First-principles data

At the r2SCAN level, MoTa (No. 221) shows an interband contribution to ε2 at 0.5 eV of 41, an interband contribution to ε2 at 0.75 eV of 31, an interband contribution to ε2 at 1 eV of 27, an interband contribution to ε2 at 1.25 eV of 29, an interband contribution to ε2 at 1.5 eV of 18 and an interband contribution to ε2 at 2 eV of 15.
At the r2SCAN level, Pd5La2 (No. 66) shows an interband contribution to ε2 at 0.5 eV of 67, an interband contribution to ε2 at 0.75 eV of 42, an interband contribution to ε2 at 1 eV of 24, an interband contribution to ε2 at 1.25 eV of 19, an interband contribution to ε2 at 1.5 eV of 17 and an interband contribution to ε2 at 2 eV of 15.
At the r2SCAN level, SnRh4Hf2Mg (No. 166) shows an interband contribution to ε2 at 0.5 eV of 31, an interband contribution to ε2 at 0.75 eV of 18, an interband contribution to ε2 at 1 eV of 20, an interband contribution to ε2 at 1.25 eV of 27, an interband contribution to ε2 at 1.5 eV of 22 and an interband contribution to ε2 at 2 eV of 14.
At the r2SCAN level, Au6RhMg2 (No. 12) shows an interband contribution to ε2 at 0.5 eV of 56, an interband contribution to ε2 at 0.75 eV of 41, an interband contribution to ε2 at 1 eV of 30, an interband contribution to ε2 at 1.25 eV of 26, an interband contribution to ε2 at 1.5 eV of 21 and an interband contribution to ε2 at 2 eV of 19.
At the r2SCAN level, ZnMg2BaSi (No. 107) shows an interband contribution to ε2 at 3 eV of 12 and an interband contribution to ε2 at 5 eV of 5.0.
At the r2SCAN level, Au3Cu2Pd2 (No. 12) shows an interband contribution to ε2 at 0.5 eV of 74, an interband contribution to ε2 at 0.75 eV of 32, an interband contribution to ε2 at 1 eV of 21, an interband contribution to ε2 at 1.25 eV of 21, an interband contribution to ε2 at 1.5 eV of 19 and an interband contribution to ε2 at 2 eV of 14.
At the r2SCAN level, Ti2NiS4 (No. 8) shows an interband contribution to ε2 at 3 eV of 13 and an interband contribution to ε2 at 5 eV of 6.0.
According to r2SCAN, AgCu2Y2 (No. 65) has an interband contribution to ε2 at 3 eV of 8.5 and an interband contribution to ε2 at 5 eV of 6.2.